When Cs2SrUSe4 in P2/m, monoclinic is calculated with r²SCAN+rVV10, the energy above hull is 0.0 meV/atom, the cohesive energy is 4.33 eV/atom, the density is 5.43 g/cm³ and the formation energy with spin-orbit coupling is -1.792 eV/atom.